Computed values

Mg15NiO16 [R-3m] (temperature: 300) was studied in Boltzmann equation in r2SCAN+U (remark: without scattering by spins), where its isotropically averaged lattice contribution to the thermal conductivity at 300 K (DFT+U, r2SCAN functional) equals 27.4 W/(m·K).

LiNi₃AlO₈ [No. 166] (temperature: 300) was studied in Boltzmann equation in r2SCAN+U, where its isotropically averaged lattice contribution to the thermal conductivity at 300 K (DFT+U, r2SCAN functional) equals 32.9 W/(m·K), its r2SCAN+U BTE phonon thermal conductivity κ_ph in the direction of poorest heat conduction at 300 K equals 28.87 W/(m·K), its κ_L,max/κ_L,min at 300 K from the r²SCAN+U phonon BTE equals 1.21, its average phonon linewidth-to-frequency ratio at 300 K from the Boltzmann transport equation with r2SCAN+U equals 0.90 % and its off-diagonal share of the phonon thermal conductivity at 300 K in an r2SCAN+U BTE calculation equals 1.09 %.